Computed values

Q: What does DFT (r2SCAN) give for TiNbMn2 (P4/mmm)?
A: The unscreened free-carrier plasma energy ħω_p is 5.61 eV, the energy of the lowest plasmon mode is 10.58 eV, the solar absorptance of an opaque sample is 42 %, the T_lum (film thickness 10 nm) is 12 %, the width of the energy range where the principal components of Re ε differ in sign is 0.00 eV and the average interband contribution to Im(ε) in the 800–2500 nm range is 21.

Q: What does DFT (r2SCAN) give for trigonal TiNb4Mo (P-3m1)?
A: The unscreened free-carrier plasma energy ħω_p is 6.17 eV, the energy of the lowest plasmon mode is 10.81 eV, the −ε′/ε″ (633 nm) is 0.21, the solar absorptance of an opaque sample is 30 %, the T_lum (film thickness 10 nm) is 21 % and the width of the energy range where the principal components of Re ε differ in sign is 0.00 eV.